{"compound": "In5As3S3", "space_group": "Pmm2", "method": "r2SCAN+rVV10", "elastic constant (C11) [GPa]": 83.3, "elastic constant (C12) [GPa]": 12.2, "elastic constant (C13) [GPa]": 26.3, "elastic constant (C22) [GPa]": 76.4, "elastic constant (C23) [GPa]": 26.1, "elastic constant (C33) [GPa]": 46.8}